Computed values

| Crystal | Space group | Functional | Remark | Result |
|---|---|---|---|---|
| Ba4Si3O10 | I4/mmm, #139 | PBEsol | - | cell volume (34 atoms) 406.5 Å³ |
| tantalum diphosphide | C2/m, #12 | r2SCAN+rVV10 | - | cell volume 190.0 Å³; number of atoms in the cell 12 |
| AgAuSc | I4mm, #107 | SevenNet-l3i5 (machine-learned potential) | - | cell volume (6 atoms) 113.3 Å³; volume per atom 18.89 Å³ |
| C4H6I2N2Zn | Cmcm | r2SCAN+D3(BJ) | - | cell volume (60 atoms) 1012 Å³ |
| Pd2Mn2Rb3F12 | Cm, #8 | r2SCAN+U | - | cell volume (Z = 2) 589.8 Å³ |
| Sn3Ta2Te10 | P-3m1, #164 | rev-vdW-DF2 | - | cell volume 454.5 Å³; number of atoms in the cell 15; volume per atom 30.30 Å³ |
| W4Nb3 | R-3m | LDA | - | cell volume (hexagonal axes) 338.7 Å³; number of formula units Z 3; volume per atom 16.13 Å³ |
| MnTa3 | P4/mmm, #123 | r²SCAN | - | cell volume 64.60 Å³; number of atoms in the cell 4 |
| BiPdOs | F-43m, #216 | r²SCAN | - | cell volume (Z = 4) 242.6 Å³ |
| K4Al3Si3O12Cl | P-43n | r²SCAN | - | cell volume (46 atoms) 799.9 Å³; volume per atom 17.39 Å³ |
| SnAu2Mn2Mg | Imm2, #44 | SevenNet-0 (machine-learned potential) | not the ground state | cell volume (Z = 2) 229.1 Å³; volume per atom 19.09 Å³ |
| LiNa7S4 | Pm, #6 | r2SCAN+D3(BJ)-ATM | - | cell volume 236.3 Å³; number of formula units Z 1 |